Calculated properties

Task: estimate the r2SCAN result for RhV2S4 (C2/m).
Answer: mean Bader basin volume (Rh) 14.0 Å³, mean Bader basin volume (V) 9.4 Å³ and mean Bader basin volume (S) 19.8 Å³

Task: estimate the r2SCAN+rVV10 result for KTlSiS3 (C2/m).
Answer: mean Bader basin volume (K) 22.0 Å³, mean Bader basin volume (Tl) 30.6 Å³, mean Bader basin volume (Si) 5.8 Å³ and mean Bader basin volume (S) 33.4 Å³

Task: estimate the r2SCAN+rVV10 result for Cu2TeI4 (I4/m).
Answer: mean Bader basin volume (Cu) 15.5 Å³, mean Bader basin volume (Te) 36.8 Å³ and mean Bader basin volume (I) 38.7 Å³

Task: estimate the r2SCAN result for Ta3W2Mo3 (Immm).
Answer: mean Bader basin volume (Ta) 15.2 Å³, mean Bader basin volume (W) 17.3 Å³ and mean Bader basin volume (Mo) 17.1 Å³

Q: What does r2SCAN+rVV10 give for RaSeS2 (P-421m)?
A: The mean Bader basin volume (Ra) is 28.9 Å³, the mean Bader basin volume (Se) is 24.9 Å³ and the mean Bader basin volume (S) is 27.2 Å³.

Q: What does r2SCAN give for NaAgPbF6 (P42nm)?
A: The mean Bader basin volume (Na) is 8.5 Å³, the mean Bader basin volume (Ag) is 20.0 Å³, the mean Bader basin volume (Pb) is 13.4 Å³ and the mean Bader basin volume (F) is 16.8 Å³.

Q: What does r2SCAN+rVV10 give for Li2PbPdCl8 (P-1)?
A: The mean Bader basin volume (Li) is 3.8 Å³, the mean Bader basin volume (Pb) is 24.8 Å³, the mean Bader basin volume (Pd) is 12.6 Å³ and the mean Bader basin volume (Cl) is 29.3 Å³.

Q: What does r2SCAN+U+rVV10 give for BaMnCl6 (C2/c)?
A: The mean Bader basin volume (Ba) is 25.2 Å³, the mean Bader basin volume (Mn) is 8.3 Å³ and the mean Bader basin volume (Cl) is 28.8 Å³.